{"formula": "AlGa3P4", "sg": "P-43m", "xc": "r²SCAN", "unit cell volume [Å³]": 162.7, "number of atoms in the cell": 8}
{"formula": "AgInS2", "sg": "Pna21", "xc": "r²SCAN", "unit cell volume (Z = 4) [Å³]": 394.4}
{"formula": "Zn4SSe2Te", "sg": "R3m", "xc": "MACE-MPA-0 (machine-learned potential)", "unit cell volume (hexagonal axes) [Å³]": 583.2, "number of formula units Z": 3}
{"formula": "Pb4Sn2Sb2O13", "sg": "Imm2", "xc": "r²SCAN", "unit cell volume [Å³]": 596.0, "number of atoms in the cell": 42}
{"formula": "Ba2Ni2Ir", "sg": "R-3m", "xc": "r²SCAN+rVV10", "unit cell volume (hexagonal axes) [Å³]": 432.8, "number of atoms in the cell": 15}
{"formula": "TaRuCoAl", "sg": "Pmmm", "xc": "HSE06", "unit cell volume (Z = 1) [Å³]": 56.21, "volume per atom [Å³]": 14.05}
{"formula": "TaNb2VTe8", "sg": "P-3m1", "xc": "r²SCAN", "unit cell volume [Å³]": 340.4, "number of atoms in the cell": 12}
{"formula": "Pb4Sb2O", "sg": "I4mm", "xc": "PBEsol", "unit cell volume [Å³]": 387.7, "number of atoms in the cell": 14}
{"formula": "Cu2O", "sg": "P42/mnm", "xc": "PBEsol", "unit cell volume [Å³]": 66.56, "number of atoms in the cell": 6}
{"formula": "Fe5Ni3", "sg": "Cmmm", "xc": "MACE-MPA-0 (machine-learned potential)", "unit cell volume (Z = 2) [Å³]": 184.4, "volume per atom [Å³]": 11.52}
{"formula": "Pb2O(O2)", "sg": "Pcc2", "xc": "r²SCAN", "unit cell volume [Å³]": 199.0, "number of atoms in the cell": 10}
{"formula": "Co4Al3Si", "sg": "Im-3m", "xc": "r²SCAN", "unit cell volume (16 atoms) [Å³]": 177.8}
{"formula": "K2NpO4", "sg": "I4/mmm", "xc": "PBE", "unit cell volume (14 atoms) [Å³]": 251.3, "volume per atom [Å³]": 17.95}
{"formula": "MoAl8", "sg": "I4/mmm", "xc": "r²SCAN+D3(BJ)", "unit cell volume (Z = 2) [Å³]": 276.2, "volume per atom [Å³]": 15.35}
{"formula": "LaCO", "sg": "C2/m", "xc": "r²SCAN+rVV10", "unit cell volume (Z = 4) [Å³]": 205.1}
{"formula": "rock-salt ZnSe", "xc": "PW91", "unit cell volume [Å³]": 153.7, "number of atoms in the cell": 8}